Calculated properties

| Compound | Space group | Functional | Remark | Result |
|---|---|---|---|---|
| SrLaRu₂Sn₂ | No. 99 | r2SCAN meta-GGA | - | cell volume 154.8 Å³; number of formula units Z 1 |
| Al2SiTe | I-42d | HSE06 hybrid DFT | - | unit cell volume (Z = 4) 422.1 Å³ |
| antiperovskite Fe₃NiN | - | r2SCAN meta-GGA | - | unit cell volume 53.40 Å³; number of formula units Z 1 |
| AgAu₆Ga | No. 38 | r2SCAN meta-GGA | - | volume of the conventional unit cell 276.8 Å³; number of atoms in the cell 16 |
| Pd₂Cu₁₃ | No. 2 | PET-OMat-S (machine-learned potential) | - | unit-cell volume 185.0 Å³; number of formula units Z 1 |
| calcium gadolinium oxoborate | No. 8 | DFT-LDA | - | volume of the unit cell 428.0 Å³; number of formula units Z 2 |
| CuAu₂In | No. 123 | vdW-DF-C09 | - | unit cell volume (4 atoms) 67.71 Å³ |
| Ni₆Zn₂Ge | No. 189 | PET-OMat-S (machine-learned potential) | - | unit cell volume 105.7 Å³; number of atoms in the cell 9 |
| In4AlPAs4 | Cm | DFT (PBEsol) | - | volume of the conventional unit cell (20 atoms) 528.6 Å³; volume per atom 26.43 Å³ |
| ordered Sc₀.₅In₀.₅N | No. 123 | PW91 | - | conventional cell volume 49.31 Å³; number of atoms in the cell 4 |
| Ni₂Rh₂Pd | No. 71 | HSEsol | - | cell volume V 129.0 Å³; number of formula units Z 2; volume per atom 12.90 Å³ |
| CeAuSi | No. 186 | MACE-MPA-0 (machine-learned potential) | - | cell volume 131.8 Å³; number of atoms in the cell 6; volume per atom 21.97 Å³ |
| Mg₂HgCdS₄ | No. 121 | r2SCAN meta-GGA | - | unit cell volume (16 atoms) 384.6 Å³; volume per atom 24.04 Å³ |
| LiMg₂FeO₄ | No. 31 | r2SCAN+U+rVV10 | - | cell volume V (16 atoms) 182.6 Å³ |
| YInOSe₂ | No. 129 | DFT (PBEsol) | - | unit cell volume 207.2 Å³; number of atoms in the cell 10 |
| BaDy₂MnO₅ | No. 62 | r2SCAN+U | - | cell volume V 508.0 Å³; number of atoms in the cell 36 |
| GaTeBr₃Cl₄ | No. 143 | r2SCAN+D4 | - | unit cell volume (Z = 1) 335.4 Å³ |
| CuCdVO4 | Cmcm | r2SCAN+rVV10 | - | unit cell volume (28 atoms) 344.7 Å³ |
| NaLiS2 | P-6m2 | DFT-LDA | doubtful: this method may have relaxed the cell to another structure than the given one | cell volume V 74.33 Å³; number of formula units Z 1 |
| Ti₅VIr₆ | No. 71 | r2SCAN meta-GGA | - | unit-cell volume 353.8 Å³; number of atoms in the cell 24; volume per atom 14.74 Å³ |
| MgHg₄S₄Se | No. 160 | CHGNet 0.3.0 (machine-learned potential) | - | conventional cell volume (hexagonal axes) 810.9 Å³; number of formula units Z 3 |
| Pu₂Co | No. 189 | DFT (PBEsol) | - | unit cell volume (Z = 3) 173.6 Å³ |
| Zr4NbN4 | I4/m | DFT (PBEsol) | - | cell volume V 229.3 Å³; number of formula units Z 2 |
| Y₃CuO₅ | No. 11 | r2SCAN meta-GGA | - | unit cell volume (Z = 4) 546.5 Å³ |
| Ta₃Co₅B₂ | No. 127 | DFT (PBE) | - | conventional cell volume (20 atoms) 229.2 Å³ |
| Cd₂SrBr₆ | No. 189 | r2SCAN meta-GGA | - | volume of the unit cell 251.9 Å³; number of atoms in the cell 9 |
| CrIr₃ | No. 221 | DFT (PBE) | - | conventional cell volume (4 atoms) 55.72 Å³ |
| Zn₉Ge₈Ta₂O₃₀ | No. 148 | r2SCAN meta-GGA | - | unit cell volume (hexagonal axes, 147 atoms) 1496 Å³ |
| AlGaP₂ | No. 115 | DFT-LDA | - | unit cell volume 80.32 Å³; number of formula units Z 1 |
| CoNiZnO4 | Imma | PET-OMat-S (machine-learned potential) | - | conventional cell volume 282.7 Å³; number of atoms in the cell 28 |
| Ti₅Co₄Pt | No. 123 | r2SCAN meta-GGA | - | conventional cell volume 138.0 Å³; number of formula units Z 1 |
| Ru₇Ni₃ | No. 12 | DFT (PBEsol) | - | conventional cell volume 251.0 Å³; number of atoms in the cell 20 |